Crystal; Symmetry; Method; Result
Ga4SiP2S; I-4; DFT (r2SCAN); "volume of the conventional unit cell 334.7 Å³; number of atoms in the cell 16"
BaTa2O6; Fm-3m; DFT (r2SCAN); volume of the conventional unit cell (Z = 4) 508.3 Å³